r²SCAN predicts that Sr2PdAl3 (P63/mmc) has an unscreened free-electron (Drude) plasma energy of 3.64 eV, a minimum unscreened plasma energy over polarizations of 3.09 eV, a lowest volume plasmon energy E_p of 12.49 eV, a plasmonic figure of merit −ε′/ε″ at 633 nm of 0.09, a solar absorptance at zero transmittance of 43 % and a visible light transmission (VLT) through a 10 nm film of 30 %.
r²SCAN predicts that monoclinic Ti-Pt-Ga compound TiPt₃Ga (C2/c, monoclinic) has an unscreened free-electron (Drude) plasma energy of 3.56 eV, a minimum unscreened plasma energy over polarizations of 2.47 eV, a lowest volume plasmon energy E_p of 13.45 eV, a solar absorptance at zero transmittance of 43 %, a visible light transmission (VLT) through a 10 nm film of 18 % and a spectral width of the hyperbolic regime of 0.00 eV.
r²SCAN gives BaPtZn3 (Cmcm) an unscreened free-electron (Drude) plasma energy of 3.80 eV, a minimum unscreened plasma energy over polarizations of 2.47 eV, a lowest volume plasmon energy E_p of 10.17 eV, a plasmonic figure of merit −ε′/ε″ at 633 nm of 0.75, a solar absorptance at zero transmittance of 38 % and a visible light transmission (VLT) through a 10 nm film of 41 %.
r²SCAN predicts that orthorhombic Mg-Ga-Al compound Mg₃Ga₆Al (Immm, orthorhombic) has an unscreened free-electron (Drude) plasma energy of 6.66 eV, a minimum unscreened plasma energy over polarizations of 5.36 eV, a lowest volume plasmon energy E_p of 13.60 eV, a plasmonic figure of merit −ε′/ε″ at 633 nm of 0.75, a solar absorptance at zero transmittance of 21 % and a visible light transmission (VLT) through a 10 nm film of 9 %.
r²SCAN gives orthorhombic Ca-Mg-In compound CaMgIn₂ (Pnma, orthorhombic) an unscreened free-electron (Drude) plasma energy of 2.99 eV, a minimum unscreened plasma energy over polarizations of 2.61 eV, a lowest volume plasmon energy E_p of 11.35 eV, a plasmonic figure of merit −ε′/ε″ at 633 nm of 0.29, a solar absorptance at zero transmittance of 35 % and a visible light transmission (VLT) through a 10 nm film of 14 %.
r²SCAN predicts that monoclinic nickel palladium selenide Ni₃Pd₂Se₈ (C2/m, monoclinic) has an unscreened free-electron (Drude) plasma energy of 2.65 eV, a minimum unscreened plasma energy over polarizations of 2.20 eV, a lowest volume plasmon energy E_p of 19.92 eV, a plasmonic figure of merit −ε′/ε″ at 633 nm of 0.19, a solar absorptance at zero transmittance of 40 % and a visible light transmission (VLT) through a 10 nm film of 24 %.
r²SCAN gives Ni2Cu5Ga (Pbam) an unscreened free-electron (Drude) plasma energy of 4.90 eV, a minimum unscreened plasma energy over polarizations of 4.66 eV, a lowest volume plasmon energy E_p of 11.42 eV, a plasmonic figure of merit −ε′/ε″ at 633 nm of 0.69, a solar absorptance at zero transmittance of 30 % and a visible light transmission (VLT) through a 10 nm film of 27 %.
r²SCAN predicts that orthorhombic strontium aluminum silicide Sr₂AlSi₃ (Imm2, orthorhombic) has an unscreened free-electron (Drude) plasma energy of 3.90 eV, a minimum unscreened plasma energy over polarizations of 3.14 eV, a lowest volume plasmon energy E_p of 13.38 eV, a solar absorptance at zero transmittance of 50 %, a visible light transmission (VLT) through a 10 nm film of 42 % and a spectral width of the hyperbolic regime of 0.00 eV.
r²SCAN gives orthorhombic Mg-In-Ga compound MgInGa₁₄ (Amm2, orthorhombic) an unscreened free-electron (Drude) plasma energy of 7.55 eV, a minimum unscreened plasma energy over polarizations of 6.33 eV, a lowest volume plasmon energy E_p of 13.38 eV, a plasmonic figure of merit −ε′/ε″ at 633 nm of 2.0, a solar absorptance at zero transmittance of 11 % and a visible light transmission (VLT) through a 10 nm film of 9 %.
r²SCAN gives SrNiP (P63/mmc) an unscreened free-electron (Drude) plasma energy of 4.36 eV, a minimum unscreened plasma energy over polarizations of 0.81 eV, a lowest volume plasmon energy E_p of 14.35 eV, a plasmonic figure of merit −ε′/ε″ at 633 nm of 0.06 and a solar absorptance at zero transmittance of 47 %.
r²SCAN+rVV10 gives orthorhombic PtSbTe (Pmn2₁, orthorhombic) an unscreened free-electron (Drude) plasma energy of 4.46 eV, a minimum unscreened plasma energy over polarizations of 4.24 eV, a lowest volume plasmon energy E_p of 17.05 eV, a solar absorptance at zero transmittance of 48 %, a visible light transmission (VLT) through a 10 nm film of 23 % and a spectral width of the hyperbolic regime of 0.00 eV.
r²SCAN predicts that monoclinic Ti-Ta-W compound TiTaW₃ (Cm, monoclinic) has an unscreened free-electron (Drude) plasma energy of 4.40 eV, a minimum unscreened plasma energy over polarizations of 4.25 eV, a lowest volume plasmon energy E_p of 23.75 eV, a plasmonic figure of merit −ε′/ε″ at 633 nm of 0.06, a solar absorptance at zero transmittance of 36 % and a visible light transmission (VLT) through a 10 nm film of 20 %.